Calculated properties

At the B3LYP level, Ag4V2O7 (Pbca) (remark: it relaxed far from the starting structure) shows a volume of the conventional unit cell (Z = 16) of 3555 Å³. At the r2SCAN meta-GGA level, Ra₂LaPaO₆ (No. 225) shows a unit cell volume of 753.6 Å³ and a number of formula units Z of 4.